Ho₂Fe₆BC₃ (P6̄m2, #187) by mBEEF (remark: doubtful: it includes the strain energy of another functional's geometry) -> mixing enthalpy with respect to P6/mmm HoFe₃B₂ and P6/mmm HoFe₃C₂ 47.73 meV/atom